{"formula": "Sn7MoO16", "sg": "P-1", "xc": "r2SCAN", "unit cell volume (24 atoms) [Å³]": 264.2}
{"formula": "CoHgK2O4", "sg": "C2", "xc": "r2SCAN+U", "volume of the unit cell [Å³]": 267.2, "number of atoms in the cell": 16, "volume per atom [Å³]": 16.70}
{"formula": "B2 MgTl", "sg": "Pm-3m", "xc": "r2SCAN", "unit cell volume (2 atoms) [Å³]": 47.72}
{"formula": "Co5Mo", "sg": "Cmmm", "xc": "BEEF-vdW", "conventional cell volume (12 atoms) [Å³]": 138.4, "volume per atom [Å³]": 11.53}
{"formula": "TiZrSe6", "sg": "P-1", "xc": "r2SCAN+D3(BJ)", "volume of the unit cell (16 atoms) [Å³]": 364.4}
{"formula": "Ga2CuAuTe3Se", "sg": "Cm", "xc": "PBEsol", "unit cell volume [Å³]": 427.9, "number of atoms in the cell": 16}
{"formula": "MnPdNaF6", "sg": "P42nm", "xc": "PBE+U", "volume of the conventional unit cell [Å³]": 248.2, "number of formula units Z": 2, "volume per atom [Å³]": 13.79}
{"formula": "AgAuCaBa", "sg": "F-43m", "xc": "MS0", "unit-cell volume [Å³]": 459.1, "number of formula units Z": 4, "volume per atom [Å³]": 28.70}
{"formula": "SnRh5Mg4", "sg": "P4/mmm", "xc": "r2SCAN", "unit-cell volume [Å³]": 151.6, "number of atoms in the cell": 10}
{"formula": "Al3PAs2", "sg": "I-4m2", "xc": "GFN1-xTB (tight binding)", "cell volume V [Å³]": 258.3, "number of formula units Z": 2}
{"formula": "H4FeNBr3", "sg": "P63", "xc": "PET-OMat-S (machine-learned potential)", "volume of the conventional unit cell [Å³]": 310.3, "number of formula units Z": 2}
{"formula": "Sc2S3-type Lu2Se3", "xc": "r2SCAN", "volume of the unit cell [Å³]": 2164, "number of atoms in the cell": 80}